At the PBEsol on HSE06 bands + SOC level, BeHgS₂ (No. 122) (remark: doubtful) shows a μh (300 K, directional average) of 20.39 cm²/(V s) and a mobility of holes in the c direction at 300 K of 19.79 cm²/(V s).
At the mBJ level, MgGe₃O₄ (No. 107) (remark: doubtful) shows a harmonic average of the effective mass of holes over crystal directions of 2.721 m_0.
According to r2SCAN, the dilute Hf_Ni defect in dinickel boride (No. 140) has a dissolution enthalpy under solute-saturated conditions of 2.28 eV and a relaxation volume ΔV_rel of 11.3 Å³ per solute atom.
According to HSE06, La₆RuSe₅ (No. 12) has a largest unsigned sphere-projected magnetic moment among ruthenium sites of 0.21 Bohr magnetons.
At the r2SCAN level, ordered Ti₂Te₂.₅S₀.₅ (No. 12) shows an unscreened Drude plasma frequency ħω_p of 2.25 eV, a lowest bare plasma energy over all polarisations of 0.90 eV, a first (lowest) plasmon energy of 18.38 eV, a solar-weighted absorptance of an optically thick sample of 51 %, a visible light transmission (VLT) through a 10 nm film of 34 % and a hyperbolic bandwidth of 0.05 eV.
At the r2SCAN level, NbCo₅Al₄ (No. 123) (remark: metallic, and in good metals electrons carry most of the heat) shows a B/G ratio of 1.39, a speed of sound (longitudinal) of 6.89 km/s, a speed of sound (transverse waves) of 4.18 km/s, a vm of 4.62 km/s, a Debye temperature of 600 K and a minimum lattice thermal conductivity κ_min of 1.6 W m-1 K-1.
At the r²SCAN+rVV10 level, the orthorhombic KNbO₃(010)/cubic Mg₂Ge(110) interface, lattice match 2 shows a work per unit area to separate the interface into two free surfaces of 1.35 J/m², a minimum interfacial distance of 1.94 Å and an interface dipole potential step ΔV of 0.146 eV.
At the r2SCAN level, La₃Ag (No. 123) shows a ΔHf of -0.12 eV/atom.
According to r2SCAN, Ba₂PdAu (No. 123) has an average Bader volume of Ba of 26.8 Å3, an average Bader volume of Pd of 33.2 Å3 and an average Bader volume of Au of 34.2 Å3.
According to r²SCAN+rVV10 shifted to the HSE06 gap, CsK₂MoS₄ (No. 42) has a computed absorption edge offset above Eg of 0.18 eV, an E_onset (direct absorption, α = 10/μm) of 1.17 eV, an absorption coefficient at 589 nm from direct transitions of 5.3 per μm and a theoretical maximum power conversion efficiency of a 0.5 μm thick solar cell from direct absorption of 18.8 %.
At the HSE06 level, the Te_Bi defect in LaBi₃Te₆ (No. 11) (atomic position 2e: 0.96, 0.25, 0.7) (remark: further charges may be stable) shows a (+/-) CTL above the VBM of 0.61 eV and a (+/-) CTL below the CBM of 0.52 eV.
At the OFR2 level, Sr2Pt2Sn (Immm) shows a computed E_gap of 0.00 eV.